PET-OMAD-S (machine-learned potential) gives α-B [R-3m] a unit-cell volume (hexagonal axes, 36 atoms) of 257.9 Å³.
r²SCAN+U gives CoCdGe2O6 [C2/c] a unit cell volume (Z = 4) of 476.8 Å³ and a volume per atom of 11.92 Å³.
SOGGA predicts that InCu8 [I4/mmm] has a unit-cell volume of 220.4 Å³, a number of atoms in the cell of 18 and a volume per atom of 12.24 Å³.
MACE-MPA-0 (machine-learned potential) gives CuPdCa2P2 [P-6m2] a cell volume (6 atoms) of 116.8 Å³.
DFT (PBE) gives AlCoMnV [P42/mmc] a unit-cell volume of 94.72 Å³ and a number of formula units Z of 2.
r2SCAN meta-GGA predicts that Mg2Ni5AlB2 [P4/mbm] has a volume of the conventional unit cell (20 atoms) of 218.4 Å³.
r²SCAN+rVV10 gives SnCu2Te2 [C2/c] a unit-cell volume (20 atoms) of 519.6 Å³.
WC predicts that CuNaH2Te2 [Pccm] has a volume of the unit cell (12 atoms) of 282.4 Å³ and a volume per atom of 23.54 Å³.
r2SCAN meta-GGA predicts that Sn5Nb3Cs2Br [R-3m] has a unit cell volume (hexagonal axes) of 1175 Å³ and a number of formula units Z of 3.
r²SCAN+rVV10 predicts that C22H30MgO10 [P-1] has a unit-cell volume (Z = 1) of 552.5 Å³.
PET-OMat-S (machine-learned potential) gives WVTaN3 [Amm2] a cell volume of 120.3 Å³, a number of formula units Z of 2 and a volume per atom of 10.02 Å³.
rev-vdW-DF2 gives Ga2ZrTe4 [R3m] a volume of the unit cell (hexagonal axes, 21 atoms) of 634.2 Å³.
DFT (PBE) gives AlGa4InP6 [Cm] a cell volume of 530.0 Å³ and a number of formula units Z of 2.
r2SCAN meta-GGA predicts that AlYCaO4 [Pnma] has a unit cell volume of 382.5 Å³, a number of atoms in the cell of 28 and a volume per atom of 13.66 Å³.
PET-MAD-S 1.6 (machine-learned potential) predicts that NaLiSn4As4 [P2/m] has a volume of the unit cell (10 atoms) of 246.6 Å³.
HSE06 hybrid DFT gives CuPd8 [I4/mmm] a unit cell volume (18 atoms) of 263.4 Å³.
PBE+U predicts that V4CaK2O12 [P4/mmm] has a unit cell volume of 338.8 Å³ and a number of formula units Z of 1.
r2SCAN meta-GGA predicts that ZrHfSrBaO6 [P2/m] has a unit cell volume of 143.5 Å³ and a number of formula units Z of 1.
PET-OMAD-S (machine-learned potential) predicts that Na2LiWO3H3 [R3] has a volume of the unit cell (hexagonal axes, Z = 3) of 370.4 Å³ and a volume per atom of 12.35 Å³.
r2SCAN meta-GGA gives CuAu-ordered CuInS2 [P-4m2] a unit-cell volume of 84.88 Å³ and a number of formula units Z of 1.
revPBE gives NbTiC2 [P4/mmm] a cell volume (4 atoms) of 43.44 Å³.
MACE-MPA-0+D3(BJ) (machine-learned potential) gives Sn2ZrPbO6 [P4mm] a unit cell volume of 144.1 Å³, a number of atoms in the cell of 10 and a volume per atom of 14.41 Å³.
r2SCAN meta-GGA predicts that Ti5Si3C [P63/mcm] has a conventional cell volume of 247.9 Å³ and a number of atoms in the cell of 18.
RPBE+D3 predicts that SnPbPAs [R3m] has a unit-cell volume (hexagonal axes, Z = 3) of 405.2 Å³.
DFT (PBEsol) gives La3GeS2 [P-3m1] a cell volume of 157.7 Å³ and a number of atoms in the cell of 6.
MACE-MPA-0 (machine-learned potential) predicts that VCrO3 [R-3] has a unit cell volume (hexagonal axes, 30 atoms) of 314.2 Å³.
r²SCAN+rVV10 predicts that Y2S [P-3m1] has a volume of the conventional unit cell of 231.9 Å³, a number of formula units Z of 3 and a volume per atom of 25.77 Å³.
PET-OMat-S (machine-learned potential) predicts that beta-Zr [Im-3m] has a conventional cell volume of 45.58 Å³, a number of atoms in the cell of 2 and a volume per atom of 22.79 Å³.
optB86b-vdW gives L12 FePt3 (remark: not the ground state) a cell volume V of 58.72 Å³, a number of formula units Z of 1 and a volume per atom of 14.68 Å³.
r2SCAN meta-GGA predicts that Zr19N20 [R-3m] has a volume of the unit cell (hexagonal axes) of 1423 Å³, a number of atoms in the cell of 117 and a volume per atom of 12.16 Å³.
DFT (PBEsol) gives ScIn2N3 [P-3m1] a unit cell volume (6 atoms) of 72.64 Å³.
r2SCAN meta-GGA gives BaPrMn2O5 [P4/mmm] a cell volume V of 121.3 Å³, a number of formula units Z of 1 and a volume per atom of 13.48 Å³.